Calculated properties

Crystal  Symmetry  Case  Theory  Remark  Result
amorphous La57Zr43 oxide  -  -  r2SCAN+rVV10  a learned potential made the glass  harmonic heat capacity (500 K) 0.428 J/(g K); harmonic heat capacity (600 K) 0.438 J/(g K)
anatase-type O$_2$Sn  -  ion: H, by: interstitial, directions: 3  HSE06 (on a learned potential's structures, which DFT didn't relax again where its forces were small, with any size correction from that potential's own relaxations, and in HSE06's lattice)  -  migration barrier for interstitial H in all three directions, by HSE06 1.37 eV
C$_{12}$H$_{10}$Cl$_2$N$_2$Zn  P-1  -  r2SCAN+rVV10  -  elastic constant (C45) -2.0 GPa; elastic constant (C46) 0.5 GPa; elastic constant (C56) -8.6 GPa
CuEu$_2$Ge$_4$O$_{12}$  P-1  -  DFT-r2SCAN  -  energy above hull 34 meV/atom; cohesive energy 5.12 eV/atom; density 5.47 g/cm³
Pt$_4$S$_{10}$Ti  P-3m1  neutral platinum-site vacancy (VPt) (site 1 of 2), supercell size: 45 atoms, reference: pure elements  PET-OMat-S+D3(BJ) (machine-learned potential)  -  formation energy 4.53 eV
tetragonal PbTiO3  P4mm  Ti vacancy  r2SCAN with HSE06 band edges  -  unpaired electrons (charge +1) 1; unpaired electrons (charge 0) 2; unpaired electrons (charge -1) 1; unpaired electrons (charge -2) 0.00; unpaired electrons (charge -4) 0.00
Ti4Zr  I4/m  -  DFT-PBEsol  -  lowest optical phonon at the zone centre (negative if imaginary) 123.0 cm⁻¹; resistivity from phonons at 300 K (in the basal plane) 72.39 μΩ cm; resistivity from phonons at 300 K (along c) 81.98 μΩ cm; electron-phonon coupling constant λ 0.859; electrons' mean free path at 300 K 1.535 nm
AuCu$_4$Sc$_5$  P4/mmm  -  DFT-r2SCAN  -  interband ε2 (0.5 eV) 82; interband ε2 (0.75 eV) 31; interband ε2 (1 eV) 13; interband ε2 (1.25 eV) 7.5; interband ε2 (1.5 eV) 6.7; interband ε2 (2 eV) 6.0
BaWO4  P21/c  holes  r2SCAN with spin–orbit coupling  The holes are so heavy that they may hop rather than move in bands, which the calculation assumes  highest power factor over relaxation time (300 K) 3.3 ×10¹⁰ W/(m K² s)
Nb2Se9  P-1  F on Se's site, site 2i at 0.23 0.43 0.09  DFT-HSE06  -  transition level above valence band (0/-1) 0.59 eV; transition level below conduction band (0/-1) 0.89 eV
Ir$_3$Sr$_3$Zn  Cmcm  -  DFT-r2SCAN  -  net spin moment (with spin-orbit coupling) 0.00 μB per formula unit
Mn3Cr5Fe3Si5  R3m  -3% biaxial strain in the (0001) plane  DFT-r2SCAN  doubtful  spin polarisation near the Fermi level -83.74 %; largest spin moment on one atom 3.034 μB; energy relative to the unstrained cell -105.3 meV/atom; mean in-plane stress, positive in tension -11.69 GPa